Calculated properties

crystal  symmetry  functional  density [g/cm³]  energy above competing phases [meV/atom]  states at Fermi level [per eV per atom]
CoRhCl6  R3  r2SCAN+U  3.38  29  0.79